First-principles data

When CrMo4Nb (P4/mmm, #123) is calculated with r²SCAN, the volume is 15.4 Å³ per atom.
We ran r2SCAN+rVV10 on RuPS (P21/c, #14) (spin-unpolarized) and found that its volume is 15.1 Å³ per atom.